First-principles data

Calculations on calcium lanthanum sulfide (CaLa2S4) (space group I-42d) (at 600 K) with r2SCAN yield a phonon frequency below which 50% of the heat is carried for a grain size of 100 nm of 47 cm-1 and a phonon frequency below which 90% of the heat is carried for a grain size of 100 nm of 153 cm-1.
Calculations on Zn15Ni13Al2O30(OH)2 (space group Cm) with r2SCAN+U yield a calculated band-gap energy of 1.7 eV.
With r2SCAN, we obtain for Sr3Al2Si2 (space group Immm) a shear modulus of 34.0 GPa, a Young's modulus of 81.8 GPa, a Poisson coefficient of 0.20, a density of 3.16 g/cm³, a bulk modulus B of 45.4 GPa and a universal elastic anisotropy index of 0.18.
Calculations on DyMn2Ge2 (space group I4/mmm) with r2SCAN yield a shear modulus of 51.5 GPa, a Young's modulus of 129 GPa, a Poisson coefficient of 0.25, a density of 7.72 g/cm³, a bulk modulus B of 86.4 GPa and a universal elastic anisotropy index of 0.00.
Calculations on MnCo2Ni5 (space group Fmm2) with r2SCAN + spin-orbit coupling yield a m_orb(Co) for M ∥ b of 0.077 μ_B and a μ_orb of Co (spins ∥ c) of 0.073 μ_B.
With r2SCAN with HSE06 band edges, we obtain for Ca on Dy's site in DyPS4 (space group I41/acd) (site 8a at 0 0.25 0.38, in the growth that favours it most) (remark: further charges may be stable) an E_f(q = +1, EF = E_VBM) of 0.88 eV, an E_f(q = 0, EF = E_VBM) of 0.86 eV and an E_f(q = -1, EF = E_VBM) of 1.47 eV.
With evGW0 from r2SCAN, we obtain for Bi3VO7 (space group P-1) a lowest direct quasiparticle bandgap at the evGW₀ level of 4.68 eV.
With PBEsol+DMFT at 600 K with U = 5.6 eV and a fixed double counting, paramagnetic, we obtain for MgFePt6 (space group P4/mmm) (u: 5.6, double counting: fixed, bands: pbesol, kelvin: 600) a gap in the paramagnetic DMFT spectral function of 0.0 eV, a max. long-lived local moment mz (DMFT, PM phase) of 2.90 μ_B and a max. local √⟨m_z²⟩ (DMFT) of 3.05 μ_B.